Computed values

| Compound | Symmetry | Functional | Remark | Result |
|---|---|---|---|---|
| VCr2Se2Te4 | C2/m | rVV10 | another spin order may be lower | magnetic moment per formula unit 5.88 μB |
| SrCaMg2Si2 | P4mm | r2SCAN meta-GGA | - | net magnetic moment 0.00 μB/formula unit |
| Na2O5PbSr2 | C2/m | r2SCAN meta-GGA | - | total spin moment 0.00 μB/formula unit |
| LiMg2Pd | Fm-3m | r2SCAN meta-GGA | - | total magnetic moment 0.00 μB/formula unit |
| AlBS3 | C2/m | r2SCAN+rVV10 | - | total magnetic moment per formula unit 0.00 μB |
| HfCrB4 | Cmmm | r2SCAN meta-GGA | - | total spin moment 0.00 μB per formula unit |
| Co2Ti3 | P4/mmm | GGA-PBEsol | doubtful: two programs disagree under PBEsol | net moment per formula unit 0.97 μB |
| Ba2SrMoO6 | Fm-3m | HSE06 hybrid DFT | - | total spin moment per formula unit 0.00 μB |
| O9Si4Sr | P-6c2 | HSE06 hybrid DFT | - | total magnetic moment 0.00 μB per formula unit |
| CrCuO2 | Cmcm | B3PW91 | - | magnetic moment 0.00 μB/formula unit |
| HgBeO2 | Cccm | r2SCAN+rVV10 | - | magnetic moment 0.00 μB/formula unit |
| Br3GeRb | Imma | r2SCAN+rVV10 | - | magnetic moment 0.00 μB per formula unit |